We ran PBEsol on IrF4 in Fdd2 (under an applied pressure of 2.5 GPa) and found that its mean atomic volume is 12 Å³ per atom.
When MnRuZn2 in I4/mmm is calculated with r2SCAN, the λ at the reflectance dip is 680 nm and the dip reflectance is 49 %.